rhombohedral ordered GeS0.25Se0.75 [R-3m, #166] by hybrid DFT (HSE06) -> volume of the conventional unit cell (hexagonal axes, 24 atoms) 516.5 Å³
hexagonal MnFeGa [P63/mmc, #194] by DFT (r2SCAN) -> volume of the conventional unit cell (6 atoms) 79.92 Å³
cubic MgHfAgTl [F-43m, #216] by PET-OMat-S (machine-learned potential) -> volume of the conventional unit cell (Z = 4) 335.0 Å³, volume per atom 20.94 Å³
Au2Ni3AgIn2 [C222] by vdW-DF2 -> volume of the conventional unit cell 284.3 Å³, number of formula units Z 2, volume per atom 17.77 Å³